We ran r²SCAN on NaFeGaH6 (P312) and found that its conduction-band effective mass is 1.10 m0.